| Crystal | Space group | Case | Theory | Remark | Result |
|---|---|---|---|---|---|
| W3Ru | Pm-3n, No. 223 | - | DFT (r2SCAN) | - | unscreened plasma energy of the conduction electrons 4.34 eV; lowest plasmon energy 11.72 eV; plasmonic quality factor −ε1/ε2 at 633 nm 0.04; solar-weighted absorptance of an optically thick sample 32 %; luminous transmittance of a 10 nm thick film 12 %; average interband ε₂ between 800 and 2500 nm 75 |
| Nb4InC3 | P63/mmc, No. 194 | - | DFT (r2SCAN) | - | shear modulus 142 GPa; Young's modulus (Y) 349 GPa; Poisson coefficient 0.23; volumetric mass density 8.02 g/cm^3; B 218 GPa; AU 0.03 |
| Ba2Bi2O2S3 | C2/m, No. 12 | T/K = 300 | r2SCAN+rVV10 | - | lattice contribution to the thermal conductivity 1.9 W m⁻¹ K⁻¹; lattice contribution to thermal conductivity in the isotopically pure limit 1.9 W m⁻¹ K⁻¹; lattice thermal conductivity of a polycrystal with 100 nm grains 1.5 W m⁻¹ K⁻¹; lattice heat diffusivity 1.2 mm²/s; CV 1.56 MJ/(m³ K); heat-capacity-weighted relative anharmonic linewidth (% of phonon frequency) 3.7 |
| ordered LiNbSe1.5Te0.5 | P3m1, No. 156 | - | MS-PBEl | - | mean atomic volume 19.3 Å³ per atom |
| Ba3CdO4 | Cmmm, No. 65 | - | DFT (PBEsol) | - | shear modulus (VRH average) 25.72 GPa; isotropic Young's modulus in the Voigt–Reuss–Hill (VRH) scheme 68.17 GPa; Voigt-Reuss-Hill Poisson ratio ν_VRH 0.325; vL (polycrystal) 3.922 km s⁻¹; polycrystalline transverse sound velocity 1.997 km s⁻¹ |
| lithium aluminum diselenide | Pna21, No. 33 | - | DFT (r2SCAN) | - | √⟨u_a²⟩ of Se at 298 K 0.115 Å; rms vibrational amplitude of Se in the b direction at 298 K 0.110 Å; r.m.s. amplitude of thermal vibration of Se along the c-axis at T = 298 K 0.111 Å |
| ScInS2 | R3m | - | r2SCAN with spin–orbit coupling | The undoped crystal's own electrons and holes change the coefficient by 10 μV/K or more up to 10¹⁸ per cm³ at 600 K and up to 10¹⁹ at 900 K, and the second set's often at heavier doping and lower temperature too. Those values hang on the gap, and on giving electrons and holes the same relaxation time. r2SCAN usually makes a gap too narrow. HSE06 gives these bands a gap of 0.88 eV | 300 K conductivity-to-relaxation-time ratio (undoped) 0.00013 ×10¹⁸ per Ω m s; 600 K conductivity-to-relaxation-time ratio (undoped) 0.051 ×10¹⁸ per Ω m s; 900 K conductivity-to-relaxation-time ratio (undoped) 0.47 ×10¹⁸ per Ω m s |
| sodium orthothiostannate | P-421c, No. 114 | - | DFT (r2SCAN) | - | r.m.s. amplitude of thermal vibration of Na along the c-axis at T = 298 K 0.148 Å; rms displacement of Na perpendicular to c at 298 K 0.157 Å; r.m.s. amplitude of thermal vibration of Sn along the c-axis at T = 298 K 0.108 Å; rms displacement of Sn perpendicular to c at 298 K 0.121 Å; r.m.s. amplitude of thermal vibration of S along the c-axis at T = 298 K 0.122 Å; rms displacement of S perpendicular to c at 298 K 0.132 Å |
| Ba2GdPaO6 | Fm-3m, No. 225 | - | DFT (r2SCAN) | - | formation enthalpy -3.56 eV atom⁻¹ |
| CsYMgS3 | Cmcm, No. 63 | - | r2SCAN+rVV10 | - | CBM effective mass 0.82 m_0 |
| amorphous silicon magnesium titanium oxide (Mg/(Si+Mg+Ti) = 0.39, Ti/(Si+Mg+Ti) = 0.05) | - | - | r2SCAN+rVV10 | a learned potential made the glass | average Born effective charge of Mg 2.05 e; average Born effective charge of O -1.72 e; average Born effective charge of Si 3.16 e; average Born effective charge of Ti 3.99 e |
| V12O13 | R-3, No. 148 | - | DFT (r2SCAN) | - | maximum on-site magnetic moment 1.88 μB; net magnetization 0.00 T; FM stabilisation energy against the most favourable competing order -318 meV per magnetic atom |